Computed values

- PdP3 (palladium phosphide) (space group Im-3, #204): r²SCAN ρ(300 K) for 8 nm × 8 nm wire (r2SCAN, SOC-corrected where applicable) 121.7 μΩ cm, electron Drude lifetime τ_D at T = 300 K from r2SCAN, with spin–orbit correction if any 8.3 fs, phonon-limited resistivity at 77 K from the Ziman formula (r2SCAN, including any spin-orbit correction) 7.99 μΩ cm, r2SCAN plasma energy including any spin-orbit correction 2.53 eV, d ln ρ_e-ph/dT at T = 300 K (r2SCAN, SOC-corrected where applicable) 0.426 % per K, maximum-to-minimum directional resistivity ratio from r2SCAN with any spin-orbit coupling correction 1.00